DFT results

compound; space group; method; remark; result
PbSn4STe4; I4/mmm; rev-vdW-DF2; -; "Hill shear modulus 23.10 GPa; VRH-averaged elastic modulus E 58.24 GPa; C11 72.56 GPa; C12 43.67 GPa; C13 6.51 GPa"
Au1 Ga1 Zr1; No. 12; SevenNet-0 (machine-learned potential); -; "Hill shear modulus 20.38 GPa; VRH-averaged elastic modulus E 58.06 GPa; νH 0.425; longitudinal wave velocity of the polycrystalline aggregate 3.822 km/s; isotropic aggregate VS 1.383 km/s; Debye temperature from elastic wave velocities 176.5 K"
Al1 As1 Bi1 In1; No. 59; PBEsol; -; "Hill shear modulus 23.46 GPa; VRH-averaged elastic modulus E 62.46 GPa; νH 0.331; longitudinal wave velocity of the polycrystalline aggregate 3.545 km/s; isotropic aggregate VS 1.781 km/s; Debye temperature from elastic wave velocities 206.5 K"
Cd2 P4 Pb1 Sn1; No. 82; optB88-vdW; -; "Hill shear modulus 23.59 GPa; VRH-averaged elastic modulus E 61.27 GPa; highest Γ-point phonon frequency of the simulation cell 316.2 cm^-1; mixing energy relative to CdSnP2 and CdPbP2 in the I-42d structure 0.500 meV per atom; νH 0.298; longitudinal wave velocity of the polycrystalline aggregate 4.018 km/s"
PtGaGe; F-43m; PET-OMAD-S (machine-learned potential); -; "Hill shear modulus 17.63 GPa; VRH-averaged elastic modulus E 50.37 GPa; C11 136.7 GPa; C12 108.2 GPa; C44 20.34 GPa; νH 0.429"
Cd1 O1 Sc2; No. 166; SevenNet-l3i5 (machine-learned potential); doubtful: it relaxed to a cell whose proportions differ from the given one's by over 8%; "Hill shear modulus 51.61 GPa; VRH-averaged elastic modulus E 138.8 GPa; C11 218.0 GPa; C12 97.77 GPa; C13 115.6 GPa; C33 254.0 GPa"
LiSc2AuO2Te2; P-4m2; MACE-MPA-0 (machine-learned potential); -; "Hill shear modulus 18.03 GPa; VRH-averaged elastic modulus E 49.65 GPa; C11 121.0 GPa; C12 54.76 GPa; C13 45.69 GPa; C33 85.23 GPa"
Co6 Ir3 Rh1 Ru4; No. 6; PET-OMat-S (machine-learned potential); -; "Hill shear modulus 135.3 GPa; VRH-averaged elastic modulus E 338.2 GPa; highest Γ-point phonon frequency of the simulation cell 258.0 cm^-1; mixing energy relative to Ru2Rh2Co3 and Ru2Ir2Co3 in the R3m structure -1.227 meV per atom; νH 0.250; longitudinal wave velocity of the polycrystalline aggregate 5.556 km/s"
C1 N2 Si1; No. 31; PET-MAD-S 1.6 (machine-learned potential); -; "Hill shear modulus 156.3 GPa; VRH-averaged elastic modulus E 374.8 GPa; highest Γ-point phonon frequency of the simulation cell 1178 cm^-1; mixing energy relative to CN and SiN in the Pnnm structure 229.5 meV per atom; νH 0.199; longitudinal wave velocity of the polycrystalline aggregate 11.45 km/s"
ordered CdS0.6Te0.4; No. 5; PET-OMAD-S (machine-learned potential); -; "Hill shear modulus 15.23 GPa; VRH-averaged elastic modulus E 41.55 GPa; highest Γ-point phonon frequency of the simulation cell 275.7 cm^-1; νH 0.364; longitudinal wave velocity of the polycrystalline aggregate 3.631 km/s; isotropic aggregate VS 1.681 km/s"
Hf1 Mo1 Si2 Zr1; No. 65; PET-MAD-S 1.6 (machine-learned potential); -; "Hill shear modulus 118.3 GPa; VRH-averaged elastic modulus E 284.7 GPa; highest Γ-point phonon frequency of the simulation cell 444.0 cm^-1; mixing energy relative to Hf2MoSi2 and Zr2MoSi2 in the P4/mbm structure -1.647 meV per atom; νH 0.203; longitudinal wave velocity of the polycrystalline aggregate 6.168 km/s"
SnHgS2; P-3m1; PET-OMat-S (machine-learned potential); doubtful: it relaxed to a cell whose proportions differ from the given one's by over 8%; "Hill shear modulus 8.08 GPa; VRH-averaged elastic modulus E 20.28 GPa; C11 69.69 GPa; C12 19.47 GPa; C13 2.03 GPa; C33 6.57 GPa"
Cs2RuI6; Fm-3m; MACE-MPA-0 (machine-learned potential); -; "Hill shear modulus 2.98 GPa; VRH-averaged elastic modulus E 7.92 GPa; C11 9.99 GPa; C12 6.66 GPa; C44 4.39 GPa; νH 0.330"
Al2 As6 Ga3 In1; No. 25; PBEsol; -; "Hill shear modulus 38.41 GPa; VRH-averaged elastic modulus E 96.89 GPa; νH 0.261; empirical-model Hv 5.800 GPa; longitudinal wave velocity of the polycrystalline aggregate 4.952 km/s"